First-principles data

* Cs₂Cu₂Cd₂Se₃S in Cm, No. 8: r2SCAN meta-GGA volume 29.4 Å³ per atom
* CaCuScTe₂Se in Cmcm, No. 63: r2SCAN meta-GGA energy above hull 53 meV/atom, cohesive energy 4.20 eV/atom, density 5.42 g/cm³, formation energy with spin-orbit coupling -1.348 eV/atom
* Y₅CuIn₄ in P4/mmm, No. 123: DFT (PBEsol) energy of formation -0.51 eV per atom
* Ba3Ag2Te4 in C2/m, holes: HSE06 + spin-orbit coupling Seebeck coefficient at 900 K (doping 1e+18 per cm³) 643 μV/K, Seebeck coefficient at 900 K (doping 1e+19 per cm³) 446 μV/K, Seebeck coefficient at 900 K (doping 1e+20 per cm³) 257 μV/K, Seebeck coefficient at 900 K (doping 1e+21 per cm³) 97 μV/K
* MnFe₇ in Im3̄m, No. 229: DFT (PBEsol) transport electron phonon coupling (carriers by spin, minority) 0.30
* I₄Cl in P1, No. 1: r2SCAN+rVV10 electrons per atom (filled shells, I 5p) 4.9, band centre from the valence band top (filled shells, I 5p) -2.18 eV, electrons per atom (filled shells, Cl 3p) 5.4, band centre from the valence band top (filled shells, Cl 3p) -2.36 eV
* PtNiAl₂ in P4/mmm, No. 123: HSE06 hybrid DFT (remark: doubtful: it includes the strain energy of another functional's geometry) energy of formation -0.91 eV per atom
* Au₃SnSb₂ in I4/mmm, No. 139: r2SCAN meta-GGA width of hyperbolic range 0.00 eV, mean interband ε2 from 800 to 2500 nm 57
* SrP₂O₆ in P1̄, No. 2: r2SCAN meta-GGA mean electron mass 0.53 electron masses
* I41/amd Mg2NF(001) on F-43m GaAs(110): r2SCAN+rVV10 with HSE06 band edges valence offset (film less substrate) -1.02 eV, conduction offset (film less substrate) 1.35 eV
* Be₇O₄N₂ in P6₃/mmc, No. 194: r2SCAN+rVV10 bulk modulus 223 GPa
* La₃Al₂MoO₉ in P3̄m1, No. 164: r2SCAN+U nearest neighbours (Al–O) 1.86 Å, nearest neighbours (Mo–O) 2.05 Å, nearest neighbours (La–O) 2.70 Å